First-principles data

AMSET without the carriers' screening of phonons (r2SCAN's bands fitted to HSE06's, with spin-orbit coupling) gives InSe<sub>2</sub> in C2/m an electron mobility at 600 K (AMSET) of 108 cm2/V·s, a peak n-type thermoelectric power factor S²σ at 600 K from AMSET of 7.4 μW/(cm K²), an n-type Seebeck coefficient S (10¹⁹ cm⁻³, 600 K, AMSET) of -205 uV/K, a maximum figure of merit zT under electron doping at 600 K using an assumed lattice thermal conductivity of 0.30, an AMSET electron mobility along the second-best axis at 600 K of 137 cm2/V·s and an inverse electron lifetime due to polar phonons in the impurity-free crystal at 600 K of 73.4 per ps.